r2SCAN+rVV10 run on Mg2ThBr6 (P3m1) finished: unit cell volume = 251.6 Å³, number of atoms in the cell = 9, volume per atom = 27.96 Å³
PET-OMAD-S (machine-learned potential) run on Ru1 W1 (P4/nmm) finished: unit cell volume (Z = 4) = 117.0 Å³
Stillinger-Weber (force field) run on Cd4 S1 Se2 Te1 (P3m1) finished: unit cell volume = 454.1 Å³, number of formula units Z = 2, volume per atom = 28.38 Å³
DFT (LDA) run on Br6 K2 Li1 Sc1 (P4/mbm) finished: unit cell volume = 545.4 Å³, number of atoms in the cell = 20
r2SCAN+rVV10 run on CaCo2B2N (I4/mmm) finished: unit cell volume = 122.7 Å³, number of atoms in the cell = 12
EAM (force field) run on Co3 Fe1 Pd2 (P-3m1) finished: unit cell volume = 75.93 Å³, number of formula units Z = 1, volume per atom = 12.65 Å³
r2SCAN+rVV10 run on HfSnWSe6 (P-1) finished: unit cell volume (72 atoms) = 1758 Å³
DFT-PBEsol run on Au1 C2 Cs1 (P4_2/mmc) finished: unit cell volume (8 atoms) = 232.9 Å³
DFT-r2SCAN run on P1 Pd4 (I422) finished: unit cell volume = 149.9 Å³, number of atoms in the cell = 10
DFT-r2SCAN run on Au2 Ga1 Sr1 (R-3m) finished: unit cell volume (hexagonal axes, 12 atoms) = 284.7 Å³
MACE-MPA-0 (machine-learned potential) run on KAgO2 (C2/m) finished: unit cell volume (Z = 2) = 138.2 Å³
DFT-HSE06 run on Ag1 O2 Sr1 (P4/mmm) finished: unit cell volume = 59.45 Å³, number of atoms in the cell = 4
MACE-MPA-0 (machine-learned potential) run on Nb8 Ta1 (I4/mmm) finished: unit cell volume (Z = 2) = 328.9 Å³
SCAN+rVV10 run on Al3 Cd2 In1 O8 (R-3m) finished: unit cell volume (hexagonal axes) = 468.4 Å³, number of formula units Z = 3, volume per atom = 11.15 Å³
r2SCAN+D3 run on hexagonal close-packed Zn finished: unit cell volume (2 atoms) = 27.86 Å³
MACE-MPA-0 (machine-learned potential) run on Mg1 N2 Sn1 (P3m1) finished: unit cell volume (4 atoms) = 58.01 Å³, volume per atom = 14.50 Å³